Simulation summary

VSbO5 [P4/nmm] by PBEsol+U+D3(BJ)-ATM (remark: doubtful: it relaxed to a cell whose proportions differ from the given one's by over 8%) -> unit cell volume 181.2 Å³, number of formula units Z 2, volume per atom 12.94 Å³
CoFeSi [Pnma] by MACE-MPA-0 (machine-learned potential) -> unit cell volume (12 atoms) 132.4 Å³
Mg2FeRh4Sn [P4/mmm] by r2SCAN meta-GGA -> unit cell volume (8 atoms) 117.5 Å³, volume per atom 14.69 Å³
VMg3O4 [Pm-3m] by revPBE -> unit cell volume (8 atoms) 79.54 Å³
PdNi2Ti3Ge3 [Amm2] by r²SCAN-L -> unit cell volume (18 atoms) 260.8 Å³
dicalcium nitride [P63/mmc] by r²SCAN+rVV10 -> unit cell volume (Z = 2) 144.1 Å³
Ru2As3P [Pm] by HSE06 hybrid DFT -> unit cell volume 95.43 Å³, number of formula units Z 1
In4Cu2SbAsTe4 [C222] by mBEEF -> unit cell volume (24 atoms) 737.7 Å³, volume per atom 30.74 Å³